- trigonal CsLaZnF6 (space group P312, #149): PET-MAD-S 1.6+D3(BJ) (machine-learned potential) elastic modulus C44 12.31 GPa, ν (Hill average) 0.356, longitudinal sound velocity v_l (polycrystalline) 3.243 km s⁻¹, transverse elastic wave velocity in the polycrystal 1.534 km s⁻¹, Debye temperature Θ_D from the average sound velocity 186.0 K
- rhombohedral MgIn2HfO6 (space group R-3, #148): SevenNet-l3i5 (machine-learned potential) (remark: doubtful: the cells may differ in a second way, such as a distortion that only some of them made, so their differences needn't come from the stated change) elastic modulus C44 62.87 GPa
- CaAu4Ag2 (space group I4/mmm): PET-OMAD-S (machine-learned potential) elastic modulus C44 17.65 GPa, ν (Hill average) 0.377, longitudinal sound velocity v_l (polycrystalline) 3.323 km s⁻¹, transverse elastic wave velocity in the polycrystal 1.479 km s⁻¹, Debye temperature Θ_D from the average sound velocity 186.6 K
- NbMo2SiC4 (space group P3m1): SevenNet-l3i5 (machine-learned potential) (remark: doubtful: it relaxed to a cell whose proportions differ from the given one's by over 8%) elastic modulus C44 50.06 GPa, ν (Hill average) 0.411, longitudinal sound velocity v_l (polycrystalline) 7.092 km s⁻¹, transverse elastic wave velocity in the polycrystal 2.757 km s⁻¹, Debye temperature Θ_D from the average sound velocity 402.0 K
- tetragonal Ce2ZnNiN (space group P4/mmm, #123): MACE-MPA-0 (machine-learned potential) elastic modulus C44 20.23 GPa, ν (Hill average) 0.360, longitudinal sound velocity v_l (polycrystalline) 4.027 km s⁻¹, transverse elastic wave velocity in the polycrystal 1.883 km s⁻¹, Debye temperature Θ_D from the average sound velocity 239.2 K
- tetragonal Ba4Zn (space group I4/m, #87): PET-OMAD-S (machine-learned potential) elastic modulus C44 8.37 GPa, ν (Hill average) 0.207, longitudinal sound velocity v_l (polycrystalline) 2.080 km s⁻¹, transverse elastic wave velocity in the polycrystal 1.265 km s⁻¹, Debye temperature Θ_D from the average sound velocity 115.4 K
- tetragonal Ta7Mo (space group P4/mmm, #123): PET-OMat-S (machine-learned potential) elastic modulus C44 27.78 GPa, ν (Hill average) 0.423, longitudinal sound velocity v_l (polycrystalline) 3.829 km s⁻¹, transverse elastic wave velocity in the polycrystal 1.401 km s⁻¹, Debye temperature Θ_D from the average sound velocity 181.1 K
- tetragonal Ta3HfW2 (space group P4/mmm, #123): PET-OMat-S (machine-learned potential) elastic modulus C44 46.06 GPa, ν (Hill average) 0.371, longitudinal sound velocity v_l (polycrystalline) 3.882 km s⁻¹, transverse elastic wave velocity in the polycrystal 1.760 km s⁻¹, Debye temperature Θ_D from the average sound velocity 225.0 K
- tetragonal Co3SiAl2 (space group P4/mmm, #123): PET-OMat-S (machine-learned potential) elastic modulus C44 125.2 GPa, ν (Hill average) 0.308, longitudinal sound velocity v_l (polycrystalline) 6.800 km s⁻¹, transverse elastic wave velocity in the polycrystal 3.580 km s⁻¹, Debye temperature Θ_D from the average sound velocity 530.9 K
- L12 Ni3Sn (space group Pm-3m, #221): WC elastic modulus C44 111.5 GPa, ν (Hill average) 0.299, longitudinal sound velocity v_l (polycrystalline) 5.627 km s⁻¹, transverse elastic wave velocity in the polycrystal 3.012 km s⁻¹, Debye temperature Θ_D from the average sound velocity 429.8 K